Computed values

Q: What does anisotropic Eliashberg theory in r2SCAN give for Na2 Pd1 Sr3 in Cmmm, no. 65?
A: The anisotropic Eliashberg Tc (r2SCAN, with any spin-orbit correction) is 0.0 K.